Simulation summary

Crystal	Symmetry	Method	Remark	Result
Cu7Sb	P21/m	r2SCAN	-	volume of the unit cell 207.0 Å³; number of formula units Z 2; volume per atom 12.94 Å³
Al6Ag7YO14	R-3	r2SCAN	-	volume of the unit cell (hexagonal axes) 979.4 Å³; number of formula units Z 3
Al2MgSiN4	I-42m	r2SCAN	-	volume of the unit cell (16 atoms) 167.5 Å³; volume per atom 10.47 Å³
NbRb2HO3	I4mm	r2SCAN	-	volume of the unit cell 233.2 Å³; number of formula units Z 2
CrCa2O3	Immm	r2SCAN	-	volume of the unit cell (12 atoms) 152.4 Å³
half-Heusler SnPtHf	-	PBEsol	-	volume of the unit cell 250.8 Å³; number of atoms in the cell 12
HfZrTi3N5	Imm2	PET-OMat-S (machine-learned potential)	-	volume of the unit cell 212.3 Å³; number of formula units Z 2
AuAg3Y2Mg2	I4mm	PET-OMAD-S (machine-learned potential)	-	volume of the unit cell 324.8 Å³; number of atoms in the cell 16; volume per atom 20.30 Å³
Mg6Ni16As7	Fm-3m	r2SCAN	-	volume of the unit cell (116 atoms) 1494 Å³
TaCu2RbSe4	Ama2	r2SCAN	-	volume of the unit cell (Z = 4) 865.3 Å³; volume per atom 27.04 Å³
CeLiClF4	C2/m	r2SCAN	-	volume of the unit cell (28 atoms) 481.0 Å³
potassium silicide	P3m1	vdW-DF	-	volume of the unit cell 139.4 Å³; number of atoms in the cell 4; volume per atom 34.84 Å³
Ti2Pt2Ag2O9	P-3c1	r2SCAN	-	volume of the unit cell (Z = 2) 363.0 Å³
Sn3Mg	Pm-3m	r2SCAN	-	volume of the unit cell (4 atoms) 102.0 Å³; volume per atom 25.50 Å³
Zr5Sc3N8	R-3m	r2SCAN	-	volume of the unit cell (hexagonal axes) 565.9 Å³; number of atoms in the cell 48
BiScO3	R3c	r2SCAN	-	volume of the unit cell (hexagonal axes, Z = 6) 412.5 Å³
TaMoVO6	P42nm	PBEsol	not the ground state	volume of the unit cell 197.1 Å³; number of atoms in the cell 18
SrLaCuO4	I4mm	SevenNet-l3i5 (machine-learned potential)	-	volume of the unit cell (14 atoms) 188.0 Å³; volume per atom 13.43 Å³
Mo5W4Nb	P4/mmm	PET-MAD-S 1.6 (machine-learned potential)	-	volume of the unit cell (10 atoms) 160.6 Å³; volume per atom 16.06 Å³
ErSm3O6	R-3	r2SCAN	-	volume of the unit cell (hexagonal axes) 949.2 Å³; number of formula units Z 6; volume per atom 15.82 Å³
Zn3Au2Y	P6/mmm	HISS	-	volume of the unit cell 108.3 Å³; number of atoms in the cell 6; volume per atom 18.05 Å³
TiHfY2O7	Cm	PBE	-	volume of the unit cell (22 atoms) 347.6 Å³
AgNi2Te4	Fd-3m	MACE-MPA-0 (machine-learned potential)	-	volume of the unit cell 1379 Å³; number of atoms in the cell 56
HgAg2GeS4	I-42m	PBEsol	-	volume of the unit cell (Z = 2) 360.7 Å³